At the r2SCAN shifted to the HSE06 gap level, K₂IrH₆ (potassium iridium hydride) [No. 225] shows a refractive index n (λ → ∞) of 1.70, an electronic contribution to the dielectric constant of 2.88, a refractive index at a wavelength of 589 nm of 1.77, a direct absorption onset at α = 1 μm⁻¹ of 2.50 eV, a calculated offset of the absorption onset above the band gap of 0.47 eV and a direct absorption onset at α = 10 μm⁻¹ of 2.58 eV.